Calculated properties

bcc Fe in Im-3m by optB86b-vdW -> conventional cell volume 22.12 Å³, number of atoms in the cell 2, volume per atom 11.06 Å³
TaNi4Pb in P4/nmm by r2SCAN -> unit-cell volume (Z = 2) 183.5 Å³, volume per atom 15.29 Å³
pseudocubic CdIn2Se4 by PBEsol -> unit cell volume 198.0 Å³, number of atoms in the cell 7
AuGaAl2Sb4 (gold gallium aluminum antimonide) in Cm, #8 by PET-MAD-S 1.6 (machine-learned potential) -> unit cell volume (16 atoms) 469.6 Å³
RbLiSnS2 in C2/m by r2SCAN+rVV10 -> unit cell volume (Z = 4) 537.0 Å³
B11C12N9 in P-6m2, #187 by r2SCAN -> volume of the conventional unit cell (Z = 2) 608.0 Å³
K2MgGeSeS3 in Cm, #8 by r2SCAN -> cell volume 396.8 Å³, number of atoms in the cell 16
intermetallic In3Sn in Cmmm, #65 by PBEsol -> unit cell volume (Z = 2) 210.3 Å³, volume per atom 26.29 Å³
TiMo4 in R-3m by r2SCAN-L -> unit cell volume (hexagonal axes, 15 atoms) 236.6 Å³
Cu3WTe4 in P-43m by r2SCAN+rVV10 -> unit cell volume (8 atoms) 197.8 Å³, volume per atom 24.72 Å³
intermetallic Zr8Re in P-6m2, #187 by r2SCAN -> unit cell volume (9 atoms) 197.5 Å³
Ni(NO3)2 in P3_221, #154 by r2SCAN+U+rVV10 -> volume of the unit cell 456.3 Å³, number of formula units Z 3